Simulation summary

Fe7As in I4/mmm by r²SCAN -> conventional cell volume (16 atoms) 192.5 Å³
Ba2O3 in I41md by PBE -> unit cell volume 395.1 Å³, number of formula units Z 4
In3Al2P3As2 in Cm by PET-OMat-S (machine-learned potential) -> volume of the conventional unit cell 501.1 Å³, number of atoms in the cell 20, volume per atom 25.06 Å³
VPd5Pt6 in Immm by r²SCAN -> unit cell volume 356.6 Å³, number of atoms in the cell 24
Pt2GeSiTe2 in P-1 by r2SCAN+rVV10 -> unit cell volume 250.8 Å³, number of atoms in the cell 12
Pb2ZrNbO6 in Fm-3m by MACE-MPA-0 (machine-learned potential) -> unit cell volume (40 atoms) 573.4 Å³
CrSiF6 in P-1 by r2SCAN+U+rVV10 -> volume of the unit cell 90.08 Å³, number of atoms in the cell 8, volume per atom 11.26 Å³
Na3SeS2 in P4/mmm by MACE-MPA-0 (machine-learned potential) -> cell volume 121.1 Å³, number of atoms in the cell 6, volume per atom 20.18 Å³
Ga5N4P in I-4m2 by r²SCAN -> unit cell volume 258.5 Å³, number of formula units Z 2, volume per atom 12.92 Å³
Al5P4As in I-4m2 by PBE -> unit cell volume 427.4 Å³, number of formula units Z 2, volume per atom 21.37 Å³
In2AsAl2N5 in R3m by PBEsol -> cell volume V (hexagonal axes) 390.9 Å³, number of formula units Z 3
CdP2 in I4122 by r²SCAN -> unit cell volume (12 atoms) 269.1 Å³
W2NbCN2 in Pm by PET-MAD-S 1.6 (machine-learned potential) -> cell volume (6 atoms) 67.45 Å³
Ge2Ga2O5 in P-3m1 by r2SCAN+rVV10 -> volume of the conventional unit cell 103.7 Å³, number of atoms in the cell 9
Tl2Pb2NpO6 in C2/m by r2SCAN+U -> volume of the conventional unit cell 445.5 Å³, number of atoms in the cell 22
MnGe2Se4 in P21/m by r2SCAN+rVV10 -> unit cell volume 350.1 Å³, number of atoms in the cell 14